Calculated properties

When Pt5Fe4 (I4/mmm, tetragonal) is calculated with r2SCAN+SOC, the net moment per formula unit is 14.72 μB. When VReS3Te (P3m1, trigonal) is calculated with rVV10 (remark: another spin order may be lower), the net moment per formula unit is 0.76 μB. We ran mBJ on Rb2MoOCl5 (I4mm) (remark: other calculations of this phase find no net moment) and found that its total magnetic moment per formula unit is 1.00 μB. When AlTiIn2Sb2P2 (P1, triclinic) is calculated with HSE (remark: another spin order may be lower), the net moment per formula unit is 1.00 μB. When BiBa2H (Pnma, orthorhombic) is calculated with r2SCAN+rVV10, the net moment is 0.00 μB per formula unit. When AuTlCl6 (F-43m, cubic) is calculated with r²SCAN, the net moment per formula unit is 0.00 μB. We ran HSEsol on Ga8Mg16Ag7LiTe32 (I-42m, tetragonal) and found that its magnetic moment per formula unit is 0.00 μB. When orthorhombic perovskite MnNaF3 is calculated with HSEsol (remark: in its own antiferromagnetic order), the magnetic moment per formula unit is 0.00 μB. We ran GGA-PBE on FeCr3B2 (Fdd2, orthorhombic) and found that its magnetic moment is 0.29 μB/formula unit. When half-Heusler PtLuSb is calculated with r²SCAN, the net magnetic moment per formula unit is 0.00 μB. When Ga2MnSe4 (I-42m, tetragonal) is calculated with DFT-LDA, the total spin moment per formula unit is 0.00 μB. When perovskite UKO3 is calculated with PBEsol+U (remark: other calculations of this phase find no net moment), the total spin moment is 1.0 μB/formula unit. When Ba4Ca2Si6O12C3N8 (P-1, triclinic) is calculated with PBE0, the net moment is 0.00 μB per formula unit. We ran HSE on AgAlPo2 (I-42d) and found that its total spin moment is 0.00 μB per formula unit. When Li2V5O12 (P1) is calculated with r2SCAN+U (remark: the magnetic order is undecided), the net moment is 3.00 μB per formula unit. When SmNaO2 (Cccm, orthorhombic) is calculated with HSE (remark: 4f moments left out), the magnetic moment is 0.00 μB per formula unit.